Computed values

compound; symmetry; functional; result
Rh; Fm-3m; r2SCAN; "volume of the conventional unit cell 54.92 Å³; number of atoms in the cell 4"
Ta2V3Ni; R-3m; vdW-DF-cx; "volume of the conventional unit cell (hexagonal axes) 255.1 Å³; number of formula units Z 3; volume per atom 14.17 Å³"
PdSn2; Fm-3m; r2SCAN; "volume of the conventional unit cell 273.2 Å³; number of atoms in the cell 12; volume per atom 22.77 Å³"
tetragonal InAl2Sb3; I-4m2, tetragonal; PET-OMat-S+D3(BJ) (machine-learned potential); "volume of the conventional unit cell 371.4 Å³; number of atoms in the cell 12"